DFT results

[DFT (r2SCAN)] Sc2RhGa2 (P4/mbm): orbital-resolved DOS at EF for Sc 3d (eV⁻¹ per Sc atom) = 0.65, orbital-resolved DOS at EF for Rh 4d (eV⁻¹ per Rh atom) = 0.35, orbital-resolved DOS at EF for Ga 4s (eV⁻¹ per Ga atom) = 0.008, orbital-resolved DOS at EF for Ga 4p (eV⁻¹ per Ga atom) = 0.27
[DFT (r2SCAN)] Sr6MgCu2 (Immm): orbital-resolved DOS at EF for Sr 4d (eV⁻¹ per Sr atom) = 0.92, orbital-resolved DOS at EF for Cu 3d (eV⁻¹ per Cu atom) = 0.048
[DFT (r2SCAN)] Yb2AmTaO6 (P21/c): orbital-resolved DOS at EF for Yb 5d (eV⁻¹ per Yb atom) = 0.032, orbital-resolved DOS at EF for Yb 4f (eV⁻¹ per Yb atom) = 2.94, orbital-resolved DOS at EF for Am 6d (eV⁻¹ per Am atom) = 0.042, orbital-resolved DOS at EF for Am 5f (eV⁻¹ per Am atom) = 2.18, orbital-resolved DOS at EF for Ta 5d (eV⁻¹ per Ta atom) = 0.086, orbital-resolved DOS at EF for O 2p (eV⁻¹ per O atom) = 0.043
[DFT (r2SCAN)] CoLa2CaSr (P4/mmm, no. 123): orbital-resolved DOS at EF for Sr 4d (eV⁻¹ per Sr atom) = 0.63, orbital-resolved DOS at EF for Ca 3d (eV⁻¹ per Ca atom) = 0.64, orbital-resolved DOS at EF for La 5d (eV⁻¹ per La atom) = 1.04, orbital-resolved DOS at EF for La 4f (eV⁻¹ per La atom) = 0.097, orbital-resolved DOS at EF for Co 3d (eV⁻¹ per Co atom) = 0.35
[DFT (r2SCAN)] Fe6Ge2Si (P-62m, no. 189): orbital-resolved DOS at EF for Fe 3d (eV⁻¹ per Fe atom) = 0.41, orbital-resolved DOS at EF for Ge 4s (eV⁻¹ per Ge atom) = 0.027, orbital-resolved DOS at EF for Ge 4p (eV⁻¹ per Ge atom) = 0.12, orbital-resolved DOS at EF for Si 3p (eV⁻¹ per Si atom) = 0.068
[r²SCAN+rVV10] Zr5P2Se4 (R-3m, no. 166): orbital-resolved DOS at EF for Zr 4d (eV⁻¹ per Zr atom) = 0.50, orbital-resolved DOS at EF for P 3p (eV⁻¹ per P atom) = 0.041, orbital-resolved DOS at EF for Se 4p (eV⁻¹ per Se atom) = 0.063
[DFT (r2SCAN)] IrW2Ta3 (P4/mmm, no. 123): orbital-resolved DOS at EF for Ta 5d (eV⁻¹ per Ta atom) = 0.47, orbital-resolved DOS at EF for W 5d (eV⁻¹ per W atom) = 0.86, orbital-resolved DOS at EF for Ir 5d (eV⁻¹ per Ir atom) = 0.67
[DFT (r2SCAN)] omega-Fe: orbital-resolved DOS at EF for Fe 3d (eV⁻¹ per Fe atom) = 0.55
[DFT (r2SCAN)] GaInRh2Fe2Ti2 (P-4m2, no. 115): orbital-resolved DOS at EF for Ti 3d (eV⁻¹ per Ti atom) = 0.35, orbital-resolved DOS at EF for Fe 3d (eV⁻¹ per Fe atom) = 0.59, orbital-resolved DOS at EF for Rh 4d (eV⁻¹ per Rh atom) = 0.27, orbital-resolved DOS at EF for In 5s (eV⁻¹ per In atom) = 0.012, orbital-resolved DOS at EF for In 5p (eV⁻¹ per In atom) = 0.15, orbital-resolved DOS at EF for Ga 4s (eV⁻¹ per Ga atom) = 0.014
[DFT (r2SCAN)] Pt3MgY2Ge4 (P-4m2, no. 115): orbital-resolved DOS at EF for Y 4d (eV⁻¹ per Y atom) = 0.38, orbital-resolved DOS at EF for Pt 5d (eV⁻¹ per Pt atom) = 0.21, orbital-resolved DOS at EF for Ge 4s (eV⁻¹ per Ge atom) = 0.039, orbital-resolved DOS at EF for Ge 4p (eV⁻¹ per Ge atom) = 0.29
[r²SCAN+rVV10] Y5BiSe5 (C2/m): orbital-resolved DOS at EF for Y 4d (eV⁻¹ per Y atom) = 0.57, orbital-resolved DOS at EF for Bi 6s (eV⁻¹ per Bi atom) = 0.003, orbital-resolved DOS at EF for Bi 6p (eV⁻¹ per Bi atom) = 0.094, orbital-resolved DOS at EF for Se 4p (eV⁻¹ per Se atom) = 0.054
[DFT (r2SCAN)] CuNi5Mg6 (Cmmm, no. 65): orbital-resolved DOS at EF for Ni 3d (eV⁻¹ per Ni atom) = 0.45, orbital-resolved DOS at EF for Cu 3d (eV⁻¹ per Cu atom) = 0.073